SrGa2Sb2O7 (R32, No. 155) / DFT-r2SCAN / volume per atom 16.9 A^3/atom
Ca3Sc2HfAs6 (C2/m, No. 12) / DFT-r2SCAN / average QTAIM charge of Ca 1.42 e / average QTAIM charge of Sc 1.68 e / average QTAIM charge of Hf 1.87 e / average QTAIM charge of As -1.58 e
Ta2SiAs3 (P-4m2, No. 115) / DFT-r2SCAN / modulus of rigidity (G) 85 GPa / elastic modulus 217 GPa
wurtzite GaN (P63mc), B on Ga's site next to a vacancy of Ga / DFT-HSE06 (remark: B_Ga–v_Ga can rearrange into a lower defect; another spin is within 0.1 eV) / μ_spin(q = +1) 0 Bohr magnetons / μ_spin(q = 0) 3 Bohr magnetons